Calculated properties

Compound	Space group	Case	Functional	Remark	Result
PrTbH2I4	P-6m2	-	r2SCAN+rVV10	-	volume 27.8 Å³ per atom
Ti4C2AsTe	P-6m2	-	r2SCAN	-	plasma frequency 3.24 eV; rms Fermi velocity 3.65 ×10⁵ m/s; resistivity times mean free path 17.8 ×10⁻¹⁶ Ω m²; lowest plasma frequency 2.43 eV; highest plasma frequency 3.58 eV; resistivity times mean free path along best axis 14.5 ×10⁻¹⁶ Ω m²
BaNb2O6	C2221	O vacancy (VO), Wyckoff position 8c at (-0.0, 0.16, 0.61)	r2SCAN with HSE06 band edges	further charges may be stable; The perfect crystal gains by a distortion that a defect or a carrier set off in another calculation, so it is probably unstable at 0 K, and these numbers are for the undistorted form	transition level above valence band (+2/+1) 3.96 eV; transition level below conduction band (+2/+1) 0.49 eV
Fe4CoIr	C2/m	-	r2SCAN	-	resistivity times mean free path along worst axis 12.3 ×10⁻¹⁶ Ω m²; spin polarisation of current 48 %